Simulation summary

Be3(PO4)2·2H2O (space group C2/c); r2SCAN; high-frequency dielectric constant ε_∞ 2.43; ionic dielectric constant ε_ion 3.15; refractive index 1.56; double refraction 0.014; sub-bandgap reflectance 0.048; electronic dipole polarizability 13.4 Å³ per formula unit
Ca₆GaN₅ (space group P6₃/mcm, No. 193), free holes; r²SCAN + spin-orbit coupling (remark: The undoped crystal's own electrons and holes change the coefficient by 10 μV/K or more up to 10¹⁹ per cm³ at 900 K, and the second set's often at heavier doping and lower temperature too. Those values, of which some even have their sign reversed, hang on the gap, and on giving electrons and holes the same relaxation time. r2SCAN usually makes a gap too narrow); maximum S²σ/τ at 900 K 11 ×10¹⁰ W/(m K² s)
CaAg₂Al₃ (space group P6/mmm, No. 191); r2SCAN; wavelength at the reflectance minimum 470 nm; reflectance R(λ_dip) 57 %
FrNa2AsS4 (space group I-42m); PBEsol; minimum optical phonon frequency ω_min at the Γ point (imaginary modes negative) 40.82 1/cm; average electronic part of the relative permittivity 3.984; zero-frequency electronic refractive index (directional average) 1.996; Δn (n_e − n_o) 0.025